With r2SCAN+rVV10, we obtain for Ca$_{3}$S$_{2}$Te (P-3m1) a conventional cell volume of 153.8 Å³ and a number of atoms in the cell of 6.
Calculations on AgInO$_{6}$Si$_{2}$ (C2/c) with HSE06 yield a volume of the unit cell (Z = 4) of 482.0 Å³ and a volume per atom of 12.05 Å³.
With GGA-PBEsol, we obtain for Heusler Ni2NbGa (Fm-3m) a unit cell volume of 206.4 Å³ and a number of formula units Z of 4.
With MS2, we obtain for AuKSe (Cmcm) a unit cell volume of 356.1 Å³ and a number of formula units Z of 4.
Calculations on ordered Ga$_{0.2}$Sc$_{0.8}$N (I-4) with GGA-PBEsol yield a cell volume of 272.2 Å³ and a number of atoms in the cell of 20.
With r²SCAN, we obtain for ordered In$_{0.5}$Al$_{0.5}$P (R3m) a cell volume V (hexagonal axes) of 553.4 Å³, a number of atoms in the cell of 24 and a volume per atom of 23.06 Å³.
With r²SCAN, we obtain for AlLu$_{2}$Ni$_{2}$ (Immm) a volume of the unit cell of 174.8 Å³, a number of atoms in the cell of 10 and a volume per atom of 17.48 Å³.
With GGA-PBEsol, we obtain for InSc$_{5}$SnZr (Amm2) a cell volume V (Z = 2) of 351.5 Å³.
With HSE06, we obtain for MoPt$_{5}$ (Cmmm) a conventional cell volume of 181.1 Å³ and a number of atoms in the cell of 12.
With r²SCAN, we obtain for Ga6P2As3Sb (Pmm2) a cell volume V of 273.4 Å³, a number of formula units Z of 1 and a volume per atom of 22.78 Å³.
With revPBE, we obtain for FeH$_{6}$Sn$_{2}$ (Fm-3m) a cell volume of 386.8 Å³, a number of atoms in the cell of 36 and a volume per atom of 10.74 Å³.
With HSE06, we obtain for ordered Sn$_{0.5}$Ge$_{0.5}$B$_{3}$ (Imma) a unit cell volume of 730.2 Å³, a number of atoms in the cell of 64 and a volume per atom of 11.41 Å³.